DFT results

| crystal | space group | method | energy relative to the R3m structure [meV/atom] |
|---|---|---|---|
| InSe (indium monoselenide) | No. 139 | RPA@r²SCAN | 48.72 |